First-principles data

PET-OMAD-S (machine-learned potential) run on GaHf3Rh6Zn2 in Immm, No. 71 finished: conventional cell volume = 357.7 Å³, number of formula units Z = 2
r²SCAN+rVV10 run on O8S3 in Cm, No. 8 finished: volume of the unit cell = 325.8 Å³, number of atoms in the cell = 22
r2SCAN run on rock salt baria finished: unit cell volume (8 atoms) = 170.4 Å³
r²SCAN+rVV10 run on InScTe3Zn in P21/m, No. 11 finished: cell volume V = 359.9 Å³, number of formula units Z = 2
SevenNet-l3i5 (machine-learned potential) run on Al4InP5 in Cm, No. 8 finished: unit cell volume = 436.5 Å³, number of atoms in the cell = 20
r²SCAN+rVV10 run on rhombohedral quicksilver finished: unit-cell volume (hexagonal axes) = 74.73 Å³, number of atoms in the cell = 3
AM05 run on hexagonal zinc telluride in P63mc, No. 186 finished: volume of the unit cell (Z = 2) = 113.2 Å³
AM05 run on PbSSe4Zn4 in R3m, No. 160 finished: unit cell volume (hexagonal axes, 30 atoms) = 752.3 Å³
PBEsol run on Al3Ba2H3RaSi3 in R3, No. 146 finished: conventional cell volume (hexagonal axes) = 748.1 Å³, number of formula units Z = 3
AM05 run on Ti4CN3 in Pm-3m finished: unit cell volume = 75.23 Å³, number of atoms in the cell = 8
r²SCAN+rVV10 run on GaIn5NaPt3 in P-3m1, No. 164 finished: unit cell volume (Z = 2) = 453.0 Å³
PBE run on AlGaN3Sc in Imm2, No. 44 finished: unit cell volume = 120.0 Å³, number of formula units Z = 2
r²SCAN-L run on Mg3O2Se in Cmc21, No. 36 finished: unit-cell volume = 362.0 Å³, number of atoms in the cell = 24
PBEsol run on AuCoLi2Mg4 in R-3m, No. 166 finished: unit cell volume (hexagonal axes) = 392.3 Å³, number of formula units Z = 3
PBE run on C2CoU in P4/nmm, No. 129 finished: unit cell volume = 88.08 Å³, number of atoms in the cell = 8, volume per atom = 11.01 Å³
r²SCAN+U+rVV10 run on FeMoCl4 in I4/m finished: cell volume V = 612.7 Å³, number of formula units Z = 4, volume per atom = 25.53 Å³
r2SCAN run on MgSc2SeS2Te in P1 finished: cell volume (Z = 1) = 208.6 Å³, volume per atom = 29.81 Å³
r2SCAN run on La2AgSn3 in Fmmm finished: unit cell volume = 1368 Å³, number of atoms in the cell = 48, volume per atom = 28.51 Å³
r2SCAN run on Mg2N3Ta in C2/c, No. 15 finished: volume of the unit cell = 293.9 Å³, number of atoms in the cell = 24, volume per atom = 12.24 Å³
N12 run on GaY2Ag in Fm-3m finished: cell volume V = 364.6 Å³, number of formula units Z = 4, volume per atom = 22.79 Å³
r2SCAN run on Ag3Au4Cu2 in C2/m, No. 12 finished: volume of the unit cell = 291.4 Å³, number of atoms in the cell = 18
PBE+D3(BJ) run on Br4Cl4HfZr in P2, No. 3 finished: volume of the conventional unit cell = 300.5 Å³, number of atoms in the cell = 10
TM run on KScSeTe in P1, No. 1 finished: cell volume = 344.2 Å³, number of formula units Z = 3
MACE-MPA-0 (machine-learned potential) run on GeIrRuV in P4mm, No. 99 finished: conventional cell volume = 55.39 Å³, number of atoms in the cell = 4